Simulation summary

crystal, symmetry, case, functional, remark, result
C₁₃H₁₃NO₃, No. 2, -, r2SCAN+rVV10, -, per-atom electron population of the occupied N(2p) states 3.0; occupied N 2p band center relative to the valence band maximum -5.94 eV
LaIrAl₄Si₂ (lanthanum iridium aluminum silicide), No. 123, -, r2SCAN meta-GGA, -, imaginary dielectric function ε2 (interband only) at 3 eV 16; imaginary dielectric function ε2 (interband only) at 5 eV 11
FeNiSi (iron nickel silicide), No. 62, "double counting: fixed, bands: r2scan, kelvin: 600", "r2SCAN+DMFT at 600 K with a fixed double counting, paramagnetic", -, energy gap from paramagnetic DMFT 0.0 eV; largest PM-state long-lived site magnetic moment along one axis calculated with DMFT 0.73 μ_B; largest DMFT instantaneous local moment m_inst along the spin quantisation axis 1.82 μ_B
K₂Ga₂As₂O₇, No. 164, -, r2SCAN meta-GGA, -, shortest Ga–O distance 1.76 angstrom; shortest As–O distance 1.78 angstrom; shortest K–O distance 2.90 angstrom
ordered Zn₀.₃₇₅Cd₀.₆₂₅Se₀.₁₂₅Te₀.₈₇₅, No. 25, -, WC, doubtful: it includes the strain energy of another functional's geometry, ΔH_mix relative to Zn₈SeTe₇ (Pmm2) and Cd₈SeTe₇ (Pmm2) 8.798 meV atom⁻¹
Ti3Rh6In2Sn, Immm, -, DFT (PBEsol), without LO-TO splitting, highest Γ-point phonon frequency 247 1/cm
Mg₃La₃NiPd₂ intermetallic, No. 189, "(101̄0) biaxial strain, ε = -1%", HSE06 hybrid DFT, -, DOS within ~0.2 eV of EF 0.595 states/eV per atom; strain energy 1.041 meV atom⁻¹; mean in-plane stress σ∥ (positive = tensile) -0.710 GPa
La₂Y₃S₄ (lanthanum yttrium sulfide), No. 12, -, r2SCAN meta-GGA, -, real part of the relative permittivity at 633 nm -6.2; imaginary part of the dielectric function at 633 nm 6.3
CaLaIr₂Ga intermetallic, No. 44, "(101) surface plane, outermost layer Ga, subsurface Ca", r2SCAN meta-GGA, -, workfunction 3.33 eV
La(OH)2Cl, Pnma, -, r2SCAN shifted to the HSE06 gap, -, "n (E ∥ a, λ = 589 nm) 1.82; refractive index for 589 nm light polarised parallel to the b-axis 1.83; n (E ∥ c, λ = 589 nm) 1.81"
Ca₃LaV₄O₁₂ (calcium lanthanum vanadium oxide), No. 6, -, r2SCAN+U, -, Ca 3d partial density of states at the Fermi level per eV per Ca atom 0.006; La 5d partial density of states at the Fermi level per eV per La atom 0.011; La 4f partial density of states at the Fermi level per eV per La atom 0.006; V 3d partial density of states at the Fermi level per eV per V atom 0.31; O 2p partial density of states at the Fermi level per eV per O atom 0.028
AgIn₂AsS₂, No. 119, "(001) surface plane, outermost layer a half-occupied layer of Ag, subsurface S", r2SCAN+rVV10, -, theoretical surface bandgap Eg 0.24 eV
LiMn3Pt4Sn4, P-43m, -, PBEsol+DMFT, -, theoretical band gap Eg 0.00 eV
YbPd intermetallic, No. 62, -, r2SCAN meta-GGA, -, mean net atomic charge of Yb from Bader analysis 1.37 e; mean net atomic charge of Pd from Bader analysis -1.37 e
Cs₂SnF₆ (cesium tin fluoride), No. 164, -, r2SCAN meta-GGA, without LO-TO splitting, highest Γ-point phonon frequency 556 1/cm
Fr₂CuBrCl₆, No. 139, -, HSE06 hybrid DFT, -, theoretical smallest valence-to-conduction band separation at the same k-point 1.42 eV; theoretical fundamental gap including spin–orbit effects 1.33 eV; theoretical minimum direct band gap with spin-orbit coupling 1.33 eV
antiperovskite La₃InC, -, -, DFT (PBEsol), -, DOS within ~0.4 eV of EF 0.788 states/eV per atom; frequency of the highest optical mode at Γ in the computed cell 383.2 1/cm
Na2Mn2TiSe6, C2/m, -, r2SCAN meta-GGA, -, largest magnetic moment from the spin density integrated over an atomic sphere 3.80 μ_B
Na₃Ag₃W₂O₆F₆, No. 148, -, r2SCAN meta-GGA, -, total magnetic moment per atom 0.00 μB/atom
MgB2C2, Cmce, -, r2SCAN + SOC, "The undoped crystal's own electrons and holes change the coefficient by 10 μV/K or more up to 10¹⁸ per cm³ at 900 K, and the second set's often at heavier doping and lower temperature too. Those values hang on the gap, and on giving electrons and holes the same relaxation time. r2SCAN usually makes a gap too narrow. HSE06 gives these bands a gap of 1.85 eV", intrinsic thermopower at 600 K -37 uV/K; intrinsic thermopower at 900 K -5 uV/K
Sr₂GaTaO₆ (strontium gallium tantalum oxide), No. 87, gallium on the tantalum site, r2SCAN with HSE06 band edges, -, ε(-1/-2) − Ev 1.22 eV; Ec − ε(-1/-2) 4.44 eV
KBaMnCl₅ (potassium barium manganese chloride), No. 15, -, r2SCAN+U+rVV10, -, energy separation between the spin-up and spin-down valence band maxima 0.47 eV; opposite-spin conduction band edge above the CBM 0.32 eV
Sr₂YAlTe₅ (strontium yttrium aluminum telluride), No. 36, magnesium on the aluminum site, r2SCAN+rVV10 with HSE06 band edges, -, zero-phonon line energy E_ZPL for capture of an electron by the defect with charge 0 1.59 eV; lattice relaxation energy for electron capture by the 0 charge state 0.62 eV; average vibrational quantum for electron capture by a centre of charge 0 14 meV; lower-bound Huang-Rhys factor for capture of an electron by the defect with charge 0 42.8; classical energy barrier to non-radiative electron capture by the defect in charge state 0 0.38 eV; emission maximum assuming radiative electron capture by a center of charge 0 0.98 eV
ordered In₀.₆₂₅Ga₀.₃₇₅Sb, No. 119, -, PET-OMat-S (machine-learned potential), -, average lattice thermal conductivity at 300 K 7.608 W/(m·K); κ_lat ⊥ c at 300 K 7.512 W/(m·K); phonon thermal conductivity along the c-axis at 300 K 7.802 W/(m·K); directionally averaged lattice thermal conductivity at 300 K without isotope scattering 7.650 W/(m·K)